Simulation summary

According to r2SCAN+rVV10, orthorhombic Ba$_{2}$LaInSe$_{5}$ (space group #36) has a bulk over shear modulus of 1.86, a longitudinal sound speed of 3.45 km/s, a transverse sound speed of 1.93 km/s, a mean sound speed of 2.15 km/s, a Debye temperature of 204 K and a minimum lattice thermal conductivity of 0.41 W/(m K).

At the hybrid DFT (HSE06) level, the N-Y pair (NO–YTi) in anatase (TiO$_{2}$) shows a net spin moment (charge +1) of 1 μB and a net spin moment (charge -2) of 0 μB.

According to r2SCAN+rVV10, amorphous CH (atomic ratio C:H = 76:24, 2.646 g/cm3) (remark: a learned potential made the glass; the glass is under strong stress; this method failed its lab check; its conductivities tend to be low) has a Allen-Feldman thermal conductivity (600 K) of 2.86 W/(m K).

According to DFT (r2SCAN), tetragonal Pd$_{8}$Zn (space group #139) has an interband ε2 (3 eV) of 9.8 and an interband ε2 (5 eV) of 5.4.

According to r2SCAN with HSE06's shift, amorphous silicon boron oxynitride (Si$_{0.88}$B$_{0.12}$O$_{0.757}$N$_{0.788}$) (remark: a learned potential made the glass) has a theoretical Tauc gap of 5.276 eV and a refractive index at 633 nm of 1.760.

According to r2SCAN+rVV10 and r2SCAN, monoclinic C$_{4}$H$_{7}$KO$_{6}$ (space group #9) has a strongest Raman line of 3022 cm-1, a strongest Raman line percent of area of 12, a strongest Raman line efficiency of 42 ×10⁻⁹ per cm per sr, a total Raman efficiency of 340 ×10⁻⁹ per cm per sr and a mean electronic permittivity of 2.35.

According to r2SCAN+U, trigonal NiGeTeO$_{6}$ (space group #149) has a shear modulus of 82 GPa and a Young's modulus of 211 GPa.

According to DFT (r2SCAN), Sr2Zn3GaSn4 (space group P-4m2) has a unscreened plasma energy of free electrons of 5.08 eV, a least unscreened plasma energy over polarisations of 1.30 eV, a lowest plasmon of 12.30 eV, a sunlight absorbed by an opaque piece of 40 %, a daylight through a 10 nm film of 18 % and a width of hyperbolic range of 0.79 eV.

According to DFT (r2SCAN), Er2O2S (space group P-3m1) (at 300 K) has a frequency below which heat is carried in 100 nm grains (50%) of 93 cm-1 and a frequency below which heat is carried in 100 nm grains (90%) of 187 cm-1.

According to r2SCAN+SOC, tetragonal W$_{5}$Fe (space group #123) has a density of states within about 0.2 eV of the Fermi level of 0.481 states/eV per atom, a largest spin moment on one atom of 2.506 μB and a largest orbital moment on one atom, in size of 0.131 μB.

According to hybrid DFT (HSE06), monoclinic Au(HF$_{2}$)F$_{4}$ (space group #5) has a theoretical least direct gap of 3.68 eV, a theoretical band gap with spin-orbit coupling of 3.59 eV and a theoretical least direct gap with spin-orbit coupling of 3.66 eV.

At the DFT (r2SCAN) level, monoclinic Ba$_{2}$MgGa$_{2}$P$_{4}$ (space group #12) shows a formation energy of -0.89 eV per atom.

According to DFT (r2SCAN), Sr2O(CN2) (space group R-3m) (at 300 K) has a frequency below which heat is carried in 100 nm grains (50%) of 82 cm-1 and a frequency below which heat is carried in 100 nm grains (90%) of 174 cm-1.

According to hybrid DFT (HSE06), LaCuNb2O7Cl (space group Pbam) has a theoretical band gap of 2.86 eV.

According to r2SCAN+U, rhombohedral MnTeO$_{2}$ (space group #166) has a nearest neighbours (Te–O) of 2.09 Å and a nearest neighbours (Mn–O) of 2.17 Å.

According to DFT (r2SCAN), orthorhombic BaCa$_{2}$IrO$_{5}$ (space group #71) has a colour CIELAB (L*) of 43, a colour CIELAB (a*) of 14, a colour CIELAB (b*) of -1 and a colour CIELAB (C*) of 14.

At the hybrid DFT (HSE06) level, a native O interstitial (O$_{\mathrm{i}}$) in beta-Zn$_{2}$P$_{2}$O$_{7}$ (space group #12) (remark: further charges may be stable) shows a transition level above valence band (0/-2) of 2.35 eV and a transition level below conduction band (0/-2) of 3.58 eV.

At the DFT (r2SCAN) level, rhombohedral Sr$_{2}$PbV$_{2}$O$_{8}$ (space group #160) shows a volume of 14.2 Å³ per atom.

At the DFT (r2SCAN) level, hexagonal Hf$_{2}$Co$_{3}$Ga (space group #194) shows a sizes of spin moments (with spin-orbit coupling, Co) of 1.43 μB.

At the GW (G0W0@r2SCAN) level, rhombohedral ordered AlTe$_{0.5}$Se$_{0.5}$ (space group #160) (lattice parameters set to Ga$_{2}$TeSe values) shows a theoretical band gap of 1.80 eV.

At the r2SCAN+rVV10 level, Cmcm ZrSi2(010) on F-43m CdS(100) shows a shortest distance across of 2.48 Å and an interface dipole of -0.75 eV.

According to r2SCAN+rVV10, monoclinic ordered VTe$_{0.5}$Se$_{1.5}$ (space group #6) has an elastic constant (C11) of 105 GPa, an elastic constant (C12) of 31.6 GPa, an elastic constant (C13) of 22.4 GPa, an elastic constant (C22) of 121 GPa, an elastic constant (C23) of 22.9 GPa and an elastic constant (C33) of 38.6 GPa.

According to DFT (r2SCAN), Al5O7(OH) (space group P63mc) has a shear modulus of 124 GPa and a Young's modulus of 312 GPa.

At the r2SCAN with HSE06 band edges level, F on the O site (FO) in monoclinic BaZn$_{2}$(AsO$_{4}$)$_{2}$ (space group #14) (reduced coordinates (0.44, 0.64, 0.62), position 4e) shows a transition level above valence band (+1/-1) of 3.23 eV and a transition level below conduction band (+1/-1) of 1.96 eV.

At the r2SCAN+D3(BJ)-ATM level, monoclinic SbScSeSTe (space group #8) shows an electron effective mass of 0.87 electron masses.

According to r2SCAN+U, CoSeO4·5H2O (space group P-1) has a theoretical least direct gap of 3.60 eV.

According to r2SCAN+rVV10, monoclinic Tl$_{2}$PuSnSe$_{4}$ (space group #10) has a resistivity times mean free path along worst axis of 267 ×10⁻¹⁶ Ω m².

According to r2SCAN shifted to the HSE06 gap, Li2MnS3 (space group C2/m) has a theoretical onset above band gap of 0.40 eV, an onset of direct absorption at 10 per μm of 1.61 eV, a direct absorption at 589 nm of 35 per μm and an efficiency of an ideal solar cell 0.5 μm thick by direct absorption of 21.4 %.

At the AM05 level, tetragonal BaRhGa$_{3}$ (space group #107) (remark: doubtful: it includes the strain energy of another functional's geometry) shows a formation energy of -0.48 eV per atom.

At the DFT (r2SCAN) level, monoclinic Ba$_{5}$LaPd$_{4}$ (space group #12) (remark: metallic, and in good metals electrons carry most of the heat) shows a bulk over shear modulus of 2.07, a longitudinal sound speed of 2.54 km/s, a transverse sound speed of 1.38 km/s, a mean sound speed of 1.53 km/s, a Debye temperature of 135 K and a minimum lattice thermal conductivity of 0.26 W/(m K).

According to r2SCAN+rVV10, SnS$_{2}$ (0001) deposited on Sr$_{3}$V$_{2}$O$_{8}$ (0001) has a work of separation of 0.292 J/m², a shortest distance across of 3.15 Å and an interface dipole of 0.722 eV.

At the DFT (r2SCAN) level, orthorhombic ordered Zr$_{2.5}$Ti$_{2.5}$Ge$_{3}$ (space group #38) shows a nearest neighbours (Ti–Ge) of 2.65 Å, a nearest neighbours (Ti–Ti) of 2.68 Å and a nearest neighbours (Zr–Ge) of 2.71 Å.